First-principles data

## BaWF8 in P-42m
r2SCAN meta-GGA results
net magnetic moment: 0.00 μB/atom

## HfNbFe2 in Fm-3m
r2SCAN meta-GGA results
states at Fermi level with spin-orbit coupling: 0.66 per eV per atom
cohesive energy with spin-orbit coupling: 5.44 eV/atom

## In4GaBi in P4/mmm
r2SCAN meta-GGA results
colour CIELAB (L*): 94
colour CIELAB (a*): 0.00
colour CIELAB (b*): 0.00
colour CIELAB (C*): 0.00

## Ag4Ga2Al in P-1
r2SCAN meta-GGA results
reflectance (450 nm): 73 %
reflectance (550 nm): 75 %
reflectance (633 nm): 76 %
reflectance (650 nm): 77 %

## (10-11) Mn3CoSi4 surface in R3
the study of adsorption in BEEF-vdW (on RPBE's structures) results
spread of the adsorption energy of O over BEEF-vdW's ensemble: 0.22 eV
spread of the adsorption energy of N over BEEF-vdW's ensemble: 0.18 eV
spread of the adsorption energy of N less that of O over BEEF-vdW's ensemble: 0.19 eV

## Tb2NiMnO6 in P21/c
r2SCAN+U results
effective density of valence states at 300 K: 5.9e+19 per cm³
distance to the next valence band of its spin: 0.00 eV
distance to the valence top of the other spin: 0.42 eV

## a-Zn-Al-Si-Sn-O (cation ratio Zn:Al:Si:Sn = 57:18:18:7)
r2SCAN+rVV10 results
remark: a learned potential made the glass
Cahill-Pohl minimum thermal conductivity at 300 K: 1.1 W/(m K)
Cahill-Pohl minimum thermal conductivity at high temperature: 1.3 W/(m K)
longitudinal speed of sound: 5.82 km/s
transverse speed of sound: 2.98 km/s

## Cs3TcO4 in I-42m
HSE06 hybrid DFT results
calculated smallest direct gap: 2.526 eV

## Np2O2Cl5 in C2/m
r2SCAN+U results
electrons per atom (filled shells, Np 6d): 1.5
band centre from the Fermi level (filled shells, Np 6d): -3.72 eV
electrons per atom (filled shells, Np 5f): 3.7
band centre from the Fermi level (filled shells, Np 5f): -1.97 eV
electrons per atom (filled shells, O 2p): 4.4
band centre from the Fermi level (filled shells, O 2p): -3.89 eV

## (100) Ti3Mn2In surface in P4/mmm, outermost layer a half layer of Ti, subsurface Mn2In
r2SCAN meta-GGA results
surface energy: 2.24 J/m2

## BiAl2Se4 in P4/nnc, selenium vacancy
r2SCAN+rVV10 with HSE06 band edges results
transition level above valence band (+2/0): 1.39 eV
transition level below conduction band (+2/0): 1.63 eV
transition level above valence band (0/-2): 1.77 eV
transition level below conduction band (0/-2): 1.24 eV
transition level above valence band (-2/-3): 2.43 eV
transition level below conduction band (-2/-3): 0.59 eV

## ordered AuIn0.5Ga0.5O2 in P-6m2
r2SCAN+D3(BJ) results
formation energy: -1.22 eV/atom

## a-Al3NO3, oxygen vacancy, mean over sites
HSE06 hybrid DFT results
remark: this method missed its lab check in oxides; a learned potential made the glass; only 2 of 6 sites gave a value
vertical level above valence band (charge -1 to -2): 5.75 eV
vertical level below conduction band (charge -1 to -2): -0.92 eV

## PdSnSe4 in P2/m
r2SCAN+rVV10 results
bulk modulus: 40 GPa

## (10-10) TiSiO4 surface in P63mc, 4.8 Å film
HSE06 hybrid DFT results
calculated band gap: 2.24 eV

## Sr2ZnO3 in Immm
r2SCAN meta-GGA results
calculated least direct gap: 1.49 eV

## a-Si-Al-La-Y-O (cation ratio Si:Al:La:Y = 36:27:20:17)
a learned potential results
density: 3.903 g/cm³
number density: 72.273 atoms/nm³
mean coordination of the cations: 5.142

## PrMgSn in I4/mmm
r2SCAN meta-GGA results
electrons per atom (filled shells, Pr 5d): 2.4
band centre from the Fermi level (filled shells, Pr 5d): -1.53 eV
electrons per atom (filled shells, Sn 5s): 1.5
band centre from the Fermi level (filled shells, Sn 5s): -7.23 eV
electrons per atom (filled shells, Sn 5p): 3.4
band centre from the Fermi level (filled shells, Sn 5p): -1.84 eV

## ScZn2Ga in P4/mmm
r2SCAN meta-GGA results
field gradient Vzz (Sc): 0.40 ×10²¹ V/m²
field gradient's asymmetry (Sc): 0.00
quadrupole coupling size (Sc): 2.11 MHz
highest NQR line (Sc): 0.451 MHz
field gradient Vzz (Zn): 2.56 ×10²¹ V/m²
field gradient's asymmetry (Zn): 0.04

## Ta2MoO6 in C2/m
r2SCAN meta-GGA results
volume: 11.7 Å³/atom

## ordered GaSe0.75S0.25 in Pmc21, two-dimensional structure, 1 layer
HISS+SOC results
calculated band gap: 3.26 eV

## CaScSbTe in P63mc
r2SCAN+rVV10 results
shear modulus: 33 GPa
Young's modulus: 83 GPa

## Rb2KPaSe4 in P2/m
r2SCAN+rVV10 shifted to the HSE06 gap results
refractive index at 589 nm (at 53° from a): 2.14
refractive index at 589 nm (along b): 2.41
refractive index at 589 nm (at 36° from c): 2.43

## Sm2Tl in Pmmn
r2SCAN meta-GGA results
mean interband ε2 from 800 to 2500 nm: 33